First-principles data

formula  space group  functional  conventional cell volume (Z = 4) [Å³]
Ca2Bi  I4/mmm, No. 139  DFT (r2SCAN)  397.1